DFT results

According to r²SCAN, La8Ir3 (R-3) has a colour parameter L* of 75, a CIE 1976 a* coordinate of 5, a CIELAB b* of 8 and a CIE 1976 a,b chroma of 10. According to r²SCAN, Hf6ZrAl (Amm2) has a colour parameter L* of 82, a CIE 1976 a* coordinate of -2, a CIELAB b* of 8 and a CIE 1976 a,b chroma of 9.